Simulation summary

Q: What does r2SCAN+rVV10 give for K8HC13O(OH)7 (P-1)?
A: The energy above competing phases is 50 meV/atom.

Q: What does r²SCAN give for K5SiN3 (P2_1/m)?
A: The energy above competing phases is 22 meV/atom, the cohesive energy is 3.00 eV/atom and the states at Fermi level is 0.24 per eV per atom.